Calculated properties

We ran DFT (PBEsol) on Al2PSb [I-42d, tetragonal] (-2.4% uniaxial strain along [100], other dimensions held) and found that its CBM effective mass is 0.33 m_e.

When xieite (Cr2FeO4) is calculated with r2SCAN+U, the CBM effective mass is 1.70 m_e.

When CsRb2CdF5 [Immm] is calculated with r2SCAN meta-GGA, the CBM effective mass is 0.50 m_e.

We ran HISS on Al2GaIn2P5 [R3m, rhombohedral] and found that its CBM effective mass is 0.34 m_e.

We ran HSE06+D3(BJ) on AsFI2 [Cm, monoclinic] and found that its CBM effective mass is 1.06 m_e.

We ran r2SCAN meta-GGA on N2NaNp [C2/m, monoclinic] and found that its CBM effective mass is 5.30 m_e.

When AlAsIn4P4 [R3m, rhombohedral] (-1% biaxial strain in the (11-20) plane) is calculated with r2SCAN meta-GGA, the CBM effective mass is 0.09 m_e.

We ran r2SCAN meta-GGA on Ge3O8Sn5 [P4mm, tetragonal] (+0.75% biaxial strain in the (001) plane) and found that its CBM effective mass is 0.26 m_e.

We ran r2SCAN meta-GGA on N3Pr3Se2Si [R-3, rhombohedral] and found that its CBM effective mass is 2.60 m_e.

We ran r2SCAN+rVV10 on Ba3Po4Sr [Cmmm, orthorhombic] and found that its CBM effective mass is 0.38 m_e.

When AsLa3O7 [C2/m, monoclinic] is calculated with r2SCAN meta-GGA, the CBM effective mass is 0.68 m_e.

We ran r2SCAN meta-GGA on Ac2As2N2U [C2/m, monoclinic] and found that its CBM effective mass is 1.60 m_e.